Task: estimate the r²SCAN+rVV10 result for Ti7Pb3O20 (space group Cmmm).
Answer: volume of the conventional unit cell (60 atoms) 680.4 Å³

Task: estimate the DFT (PBEsol) result for AuBa2 (space group Cmce).
Answer: volume of the conventional unit cell 568.6 Å³ and number of atoms in the cell 12

Q: What does rev-vdW-DF2 give for CaPb3Mo2O10 (space group Pmm2)?
A: The volume of the conventional unit cell (Z = 1) is 290.2 Å³.

Task: estimate the DFT (PBE) result for MnCoNiSb (space group F-43m).
Answer: volume of the conventional unit cell 218.9 Å³ and number of formula units Z 4